Calculated properties

[r2SCAN0] triclinic C8H6BrN3O2 (P-1, no. 2), at 2 GPa: theoretical minimum direct band gap = 4.789 eV
[hybrid DFT (HSE06)] Mg2ZnO3 (Cmc21), (100) surface, 4.9 Å film: theoretical minimum direct band gap = 3.795 eV
[r2SCAN+D4+SOC] monoclinic AgSSb (C2/m, no. 12) (remark: doubtful: the gap is so narrow that the bands may be crossed or inverted): theoretical minimum direct band gap = 0.269 eV
[DFT-PBEsol] tetragonal Cd5S4Te (I-4, no. 82): theoretical minimum direct band gap = 0.857 eV [experimental value: CdS0.8Te0.2 (alloy, wurtzite, P63mc): optical gap 2.0 eV (film, direct allowed transition, optical transmission)]
[r2SCAN+D3(BJ)] monoclinic bismuth antimonate (BiSbO4) (Cm, no. 8): theoretical minimum direct band gap = 3.768 eV
[DFT-PBEsol] orthorhombic Ir2Sb2TaY (Pmn21, no. 31): theoretical minimum direct band gap = 1.182 eV
[MS-B86bl] monoclinic AgO2Rb(100) surface (C2/c, no. 15), 16.3 Å film: theoretical minimum direct band gap = 1.292 eV
[TPSSh] monoclinic AlGaIn2P2Sb2 (Cm, no. 8), -1.6% biaxial strain in the (010) plane: theoretical minimum direct band gap = 1.180 eV